Ta₂S in No. 57, for T = 300 K / r²SCAN / 50% thermal conductivity accumulation frequency at 100 nm grain size 72 1/cm / 90% thermal conductivity accumulation frequency at 100 nm grain size 176 1/cm
betaII-lithium iron orthosilicate, for T = 300 K / r2SCAN+U / 50% thermal conductivity accumulation frequency at 100 nm grain size 93 1/cm / 90% thermal conductivity accumulation frequency at 100 nm grain size 237 1/cm
Co2SiO4 in Fd-3m, at 600 K / r2SCAN+U / 50% thermal conductivity accumulation frequency at 100 nm grain size 116 1/cm / 90% thermal conductivity accumulation frequency at 100 nm grain size 286 1/cm
BaNi₂V₂O₈ (barium nickel vanadate) in No. 148, for T = 300 K / r2SCAN+U / 50% thermal conductivity accumulation frequency at 100 nm grain size 79 1/cm / 90% thermal conductivity accumulation frequency at 100 nm grain size 255 1/cm
La₃WO₆Cl₃ in No. 176, for T = 600 K / r²SCAN / 50% thermal conductivity accumulation frequency at 100 nm grain size 61 1/cm / 90% thermal conductivity accumulation frequency at 100 nm grain size 377 1/cm
InAlO3 in P63/mmc, at 600 K / r²SCAN / 50% thermal conductivity accumulation frequency at 100 nm grain size 138 1/cm / 90% thermal conductivity accumulation frequency at 100 nm grain size 374 1/cm
HgGa₄Sb₄Te in No. 160, for T = 600 K / r2SCAN+rVV10 / 50% thermal conductivity accumulation frequency at 100 nm grain size 58 1/cm / 90% thermal conductivity accumulation frequency at 100 nm grain size 94 1/cm
Mg4MnSe5 in I-4, at 300 K / r2SCAN+rVV10 / 50% thermal conductivity accumulation frequency at 100 nm grain size 60 1/cm / 90% thermal conductivity accumulation frequency at 100 nm grain size 114 1/cm
MgCd₃O₄ in No. 65, for T = 300 K / r²SCAN / 50% thermal conductivity accumulation frequency at 100 nm grain size 78 1/cm / 90% thermal conductivity accumulation frequency at 100 nm grain size 239 1/cm
Ag₃TaSe₃S in No. 160, for T = 300 K / r2SCAN+rVV10 / 50% thermal conductivity accumulation frequency at 100 nm grain size 24 1/cm / 90% thermal conductivity accumulation frequency at 100 nm grain size 49 1/cm
Sc2Se3 in R-3, at 300 K / r²SCAN / 50% thermal conductivity accumulation frequency at 100 nm grain size 61 1/cm / 90% thermal conductivity accumulation frequency at 100 nm grain size 147 1/cm
BaLa₂O₄ in No. 227, for T = 600 K / r²SCAN / 50% thermal conductivity accumulation frequency at 100 nm grain size 50 1/cm / 90% thermal conductivity accumulation frequency at 100 nm grain size 129 1/cm
TaPtAl in No. 216, for T = 300 K / r²SCAN / 50% thermal conductivity accumulation frequency at 100 nm grain size 95 1/cm / 90% thermal conductivity accumulation frequency at 100 nm grain size 152 1/cm
ZnCN₂ (zinc carbodiimide) in No. 166, for T = 300 K / r²SCAN / 50% thermal conductivity accumulation frequency at 100 nm grain size 99 1/cm / 90% thermal conductivity accumulation frequency at 100 nm grain size 256 1/cm
CaBi₂Se₄ in No. 166, for T = 300 K / r2SCAN+rVV10 / 50% thermal conductivity accumulation frequency at 100 nm grain size 46 1/cm / 90% thermal conductivity accumulation frequency at 100 nm grain size 124 1/cm
MnV2Se4S2 in R3m, at 600 K / r2SCAN+rVV10 / 50% thermal conductivity accumulation frequency at 100 nm grain size 86 1/cm / 90% thermal conductivity accumulation frequency at 100 nm grain size 150 1/cm
Fe2TeO6 in P42/mnm, at 600 K / r2SCAN+U / 50% thermal conductivity accumulation frequency at 100 nm grain size 108 1/cm / 90% thermal conductivity accumulation frequency at 100 nm grain size 278 1/cm
BiMgO(PO4) in P21/c, at 600 K / r²SCAN / 50% thermal conductivity accumulation frequency at 100 nm grain size 51 1/cm / 90% thermal conductivity accumulation frequency at 100 nm grain size 382 1/cm
FeCr₂O₄ (iron(II) chromite) in No. 141, for T = 300 K / r2SCAN+U / 50% thermal conductivity accumulation frequency at 100 nm grain size 125 1/cm / 90% thermal conductivity accumulation frequency at 100 nm grain size 303 1/cm
LaLuO₃ (lanthanum lutetium oxide) in No. 148, for T = 600 K / r²SCAN / 50% thermal conductivity accumulation frequency at 100 nm grain size 59 1/cm / 90% thermal conductivity accumulation frequency at 100 nm grain size 160 1/cm
Mg₂NiWO₆ in No. 146, for T = 300 K / r2SCAN+U / 50% thermal conductivity accumulation frequency at 100 nm grain size 84 1/cm / 90% thermal conductivity accumulation frequency at 100 nm grain size 201 1/cm
CdSnAsP in No. 9, for T = 600 K / r2SCAN+rVV10 / 50% thermal conductivity accumulation frequency at 100 nm grain size 41 1/cm / 90% thermal conductivity accumulation frequency at 100 nm grain size 107 1/cm
MnTa₂O₆ (manganese(II) tantalate) in No. 136, for T = 600 K / r2SCAN+U / 50% thermal conductivity accumulation frequency at 100 nm grain size 85 1/cm / 90% thermal conductivity accumulation frequency at 100 nm grain size 298 1/cm
BaRhAsO₆ in No. 149, for T = 600 K / r²SCAN / 50% thermal conductivity accumulation frequency at 100 nm grain size 76 1/cm / 90% thermal conductivity accumulation frequency at 100 nm grain size 249 1/cm